{"formula": "melt-quenched amorphous Ge0.33Te0.29Se0.07S0.31", "xc": "r2SCAN with HSE06's shift", "remark": "a learned potential made the glass", "n(1550 nm)": 3.099}
{"formula": "melt-quenched amorphous As0.17Se0.83", "xc": "r2SCAN with HSE06's shift", "remark": "a learned potential made the glass", "n(1550 nm)": 2.740}
{"formula": "melt-quenched amorphous Ge0.2Sb0.05Te0.27Se0.48", "xc": "r2SCAN with HSE06's shift", "remark": "a learned potential made the glass", "n(1550 nm)": 2.981}
{"formula": "melt-quenched amorphous Sn0.09Ge0.21Te0.05Se0.65", "xc": "r2SCAN with HSE06's shift", "remark": "a learned potential made the glass", "n(1550 nm)": 2.727}